Calculated properties

When CsRbSeS [P3m1, no. 156] is calculated with r2SCAN+rVV10, the mean electron mass is 0.43 electron masses.
When CuBGe4N4 [P-43m] is calculated with v2-sregTM, the mean electron mass is 0.46 electron masses.
When RbLi2InBr4Cl2 [P-1, no. 2] is calculated with HLE16, the mean electron mass is 2.00 electron masses.
When BeCuGaTe3 [Cc, no. 9] is calculated with DFT-r2SCAN, the mean electron mass is 0.28 electron masses.
We ran r2SCAN+rVV10 on TlUCl6 [C2/m, no. 12] and found that its mean electron mass is 7.10 electron masses.
When SrLaAgSe3 [Cmcm, no. 63] is calculated with r2SCAN+rVV10, the mean electron mass is 0.92 electron masses.
We ran mBEEF on Ag2AlBSe4 [I-4] and found that its mean electron mass is 0.17 electron masses.
We ran r2SCAN+rVV10 on Cu2WS4 [P-42m] and found that its mean electron mass is 1.10 electron masses.
We ran DFT-r2SCAN on palladium difluoride (PdF2) [Pbca, no. 61] and found that its mean electron mass is 4.50 electron masses.
We ran r2SCAN+SOC on InPS3 [Immm, no. 71] (remark: doubtful) and found that its mean electron mass is 0.77 electron masses.
We ran DFT (LDA) on RbLi2BrCl2 [Immm] (+1.6% uniaxial strain along [010], other dimensions held) and found that its mean electron mass is 0.38 electron masses.
When Sr2ZrHfO6 [Fm-3m] (on the lattice of Sr2ZrTiO6) is calculated with HISS, the mean electron mass is 0.45 electron masses.
When Y2SSe2 [R-3m, no. 166] is calculated with DFT-r2SCAN, the mean electron mass is 0.63 electron masses.
We ran DFT-r2SCAN on hafnium(IV) sulfide (HfS2) [Fd-3m, no. 227] and found that its mean electron mass is 0.37 electron masses.
We ran r2SCAN+rVV10 on C12H11ClN4O2Pd [C2/m] and found that its mean electron mass is 4.10 electron masses.
When monoclinic praseodymium aluminium borate is calculated with DFT-r2SCAN, the mean electron mass is 1.90 electron masses.